We ran PBEsol on Cs2VPbI6 (Fm-3m) (remark: another spin order may be lower) and found that its M_tot per f.u. is 3.0 μ_B.
When W3Ir2B13 (P-6m2) is calculated with r2SCAN, the net moment is 0.00 μB/formula unit.
When Ag3MnAs2O8 (C2/c) is calculated with PBE+U (remark: another spin order may be lower), the net moment is 4.00 μB/formula unit.
When Cu16Zn8Sn7CS32 (Cm) is calculated with r2SCANh, the net magnetic moment is 0.00 μB per formula unit.
When SrSb2Fe2O7 (R32) is calculated with PBE+U, the net moment per formula unit is 0.00 μB.
We ran HSE06 on UBiTe (P4/nmm) and found that its magnetic moment is 2.97 μB/formula unit.
When K2CoPdF6 (P4/mmm) is calculated with WC (remark: doubtful: a missing or small moment may come from starting with too little spin, or none; other calculations of this phase find no net moment), the total magnetic moment per formula unit is 2.54 μB.
We ran PBEsol on CoPtFe5 (R3m) (remark: another spin order may be lower) and found that its net magnetic moment is 14.99 μB per formula unit.
When Be2N (R-3m) is calculated with r2SCAN+D3, the magnetic moment is 0.00 μB per formula unit.
We ran r2SCAN on Ti3Pd2 (I4/mmm) and found that its net magnetic moment is 0.00 μB per formula unit.
When FeCrO4(OH) (P-1) is calculated with r2SCAN+U, the total spin moment is 0.00 μB per formula unit.
We ran r2SCAN on Th2Cu2ZnGe (Pmn21) and found that its magnetic moment is 0.00 μB per formula unit.
We ran r2SCAN+U on CrWF6 (R-3) and found that its net magnetic moment is 0.00 μB per formula unit.
When TiSi2O6 (C2/m) is calculated with r2SCAN, the total spin moment is 0.00 μB/formula unit.
When CuCr2Se4 (Fd-3m) is calculated with r2SCAN, the net magnetic moment is 5.26 μB/formula unit.
We ran PBEsol on Ni3Cu (Pmm2) and found that its net magnetic moment is 1.42 μB per formula unit.
When Na2AuAs (Cmcm) is calculated with r2SCAN+rVV10, the net magnetic moment is 0.00 μB per formula unit.
We ran PBEsol on Co4Ni3Pd (P2/m) (remark: another spin order may be lower) and found that its net moment per formula unit is 9.01 μB.
When Mn3Fe4V6O24 (P-1) is calculated with r2SCAN+U, the magnetic moment is 0.00 μB/formula unit.
When KCaCuF6 (Imma) is calculated with r2SCAN, the magnetic moment is 0.00 μB per formula unit.
When RuPt6Ni (P4/mmm) is calculated with LDA, the magnetic moment is 0.46 μB/formula unit.
When YNb3O6 (Cm) is calculated with r2SCAN, the net magnetic moment is 0.00 μB per formula unit.
We ran r2SCAN+rVV10 on Cs6OBr4 (R-3c) and found that its magnetic moment is 0.00 μB/formula unit.
We ran r2SCAN on Cu2MgSnS4 (copper magnesium tin sulfide) (I-42m) and found that its net magnetic moment is 0.00 μB per formula unit.